Simulation summary

[MACE-MPA-0 (machine-learned potential)] Ba2Fe2Rh2BiAs3 in C2 (remark: doubtful: it relaxed to a cell whose proportions differ from the given one's by over 8%): VRH shear modulus G = 22.25 GPa, isotropic Young's modulus in the Voigt–Reuss–Hill (VRH) scheme = 59.15 GPa, Poisson's ratio (Voigt–Reuss–Hill average) = 0.329, polycrystalline P-wave velocity = 3.397 km/s, polycrystalline shear wave velocity = 1.715 km/s, elastic-constant Debye temperature TD = 202.7 K
[r2SCAN meta-GGA] Y3Co2In3 in Amm2: mean-field estimate of the ordering temperature = 491 K, Curie-Weiss temperature θCW = 341 K
[Boltzmann equation in r²SCAN, with Cl's mass set to 79.9] matlockite-type BaClF in P4/nmm, temperature: 300, mass of: Cl, mass: 79.9: relative coherence contribution to the lattice thermal conductivity at 300 K (BTE, r2SCAN, one element's mass changed) = 3.95 %, four-phonon scattering fraction for heat-carrying modes at 300 K from the Boltzmann transport equation with r2SCAN and an altered atomic mass for one element = 15.5 %, phonon mean free path at 50% cumulative lattice thermal conductivity at 300 K (BTE, r2SCAN, one element's mass changed) = 13.9 nm, r2SCAN phonon thermal conductivity in the a direction at 300 K from Boltzmann transport theory with one element's mass artificially altered = 3.15 W/m-K, κl,b (300 K, BTE, r2SCAN, mass substitution on one element) = 3.15 W/m-K, κph ∥ c (300 K, phonon BTE, DFT-r2SCAN, modified mass for one element) = 2.33 W/m-K
[r2SCAN meta-GGA] Cu2CdGeTe3Se in Cm: G = 23 GPa, E = 61 GPa
[r2SCAN meta-GGA] hexagonal ScNiPb in P-62m: bulk resistivity times mean free path along the axis where the product is largest = 147 ×10⁻¹⁶ Ω m²
[r²SCAN+D3(BJ)] triclinic C14H10Cl4FeO2S7 in P-1 (remark: without LO-TO splitting): highest-frequency Γ mode without LO–TO splitting = 3186 cm-1
[r²SCAN + spin-orbit coupling] cubic CsAlO2 (cesium aluminate) in Fd-3m, valence-band holes: S (900 K, doping 1e+18 cm⁻³) = 840 uV/K, S (900 K, doping 1e+19 cm⁻³) = 642 uV/K, S (900 K, doping 1e+20 cm⁻³) = 444 uV/K, S (900 K, doping 1e+21 cm⁻³) = 245 uV/K
[HSE06 hybrid DFT] alpha-magnesium bismuthide in P-3m1, magnesium-site cobalt, site 2d at 1/3 2/3 0.37: (0/-1) defect level above the top of the valence band = 0.09 eV, (0/-1) defect level below the bottom of the conduction band = 0.15 eV
[r²SCAN+U+rVV10] K3MnCl5 in I4/mcm: calculated lowest direct bandgap = 4.86 eV
[PET-OMat-S (machine-learned potential)] orthorhombic Al3P2As in C222: softest optical mode frequency at q = 0 (negative if unstable) = 102.2 cm-1, average lattice thermal conductivity at 300 K = 37.10 W/m-K, orientation-averaged phonon thermal conductivity at 300 K for isotopically pure material = 37.10 W/m-K
[DFT (PBEsol)] rutile manganese dioxide, +1.5% biaxial strain in the (001) plane: calculated E_gap = 0.00 eV [measured: unstrained MnO2 (β, P42/mnm): band gap = 0.26 eV]
[HSE06 hybrid DFT] tetragonal RhIr2Mg3 in P4/mmm: calculated E_gap = 0.00 eV
[DFT (PBEsol)] Mg4Zn3 in R-3, Li substituting for Mg (next to 8 Mg and 6 Zn), 1 in 16: D(E) averaged from about 0.4 eV below to about 0.4 eV above EF = 0.298 states/eV per atom
[r2SCAN meta-GGA] tetragonal RbGdF4 in P4/mmm: distance to the convex hull = 28 meV/atom, cohesive energy Ec = 5.30 eV/atom, mass per unit volume = 5.27 g/cc
[r²SCAN shifted to the HSE06 gap] monoclinic Ag3VS4 in C2/c: refractive index at 589 nm in a direction 4° from the a axis = 3.26, refractive index (589 nm, nearly ⊥ ab plane) = 3.68, refractive index nb at 589 nm = 4.01
[r2SCAN meta-GGA] monoclinic Rb2K3RuO6 in C2/m: distance to the convex hull = 80 meV/atom, cohesive energy Ec = 3.64 eV/atom, mass per unit volume = 3.81 g/cc
[r2SCAN meta-GGA] tetragonal Sr2NiPdB2N2 in P-4m2: magnetic moment per atom = 0.00 μB/atom
[rVV10] hexagonal CrPdP in P-62m, spins parallel: V/N = 14.5 Å3/atom
[HSE06 hybrid DFT] tetragonal Ti3SnC(100) surface in P4/mbm, 5.9 Å film: D(E) averaged from about 0.2 eV below to about 0.2 eV above EF = 0.816 states/eV per atom
[r2SCAN meta-GGA] YbH4P2 in I41/amd (remark: 4f levels left out): calculated minimum direct band gap = 2.244 eV
[r2SCAN meta-GGA] CuInF6 in R-3: K0 = 38 GPa
[r²SCAN+rVV10] Fd-3m MgAl2O4(100) on Pnma CaZrO3(010), fit 3: minimum interfacial distance = 1.84 angstrom
[r2SCAN meta-GGA] BaInGaF6 in P3m1: stiffness coefficient c11 = 87.5 GPa, stiffness coefficient c12 = 46.8 GPa, stiffness coefficient c13 = 29.2 GPa, stiffness coefficient c33 = 54.7 GPa, stiffness coefficient c44 = 19.5 GPa, stiffness coefficient c14 = -1.5 GPa
[r2SCAN meta-GGA] HfTi2Pd4Sb4 in I-42m, at 300 K: lattice thermal conductivity (κl) along [100] = 8.2 W/m-K, κ_lat (b axis) = 8.2 W/m-K, c-axis phonon thermal conductivity kph = 8.6 W/m-K